Calculated properties

compound	space group	functional	result
GdBiCuO₄	I4mm	r2SCAN+rVV10	E_exf 81.3 meV/Å^2; exfoliation energy 175 meV atom⁻¹; rigid-layer exfoliation energy 135.3 meV/Å^2; monolayer density of states at the Fermi level 0.11 per eV per atom; valence–conduction band overlap in the monolayer 0.37 eV
Hf₃Se₂	I4/mmm	r2SCAN+D4	E_exf 22.2 meV/Å^2; E_exf (no vdW term) 9.36 meV/Å^2
Bi3SbSe6	P21/m	r2SCAN+rVV10	E_exf 45.0 meV/Å^2; exfoliation energy 113 meV atom⁻¹; rigid-layer exfoliation energy 61.5 meV/Å^2
C₂H₂AgN₇O₄	P2₁2₁2₁	r2SCAN+rVV10	E_exf 23.9 meV/Å^2; exfoliation energy 35 meV atom⁻¹; ionisation energy of the monolayer 6.00 eV; 1L electron affinity 3.07 eV
AgPd2Te6	R-3	r2SCAN+rVV10	E_exf 48.3 meV/Å^2; E_exf (no vdW term) 31.5 meV/Å^2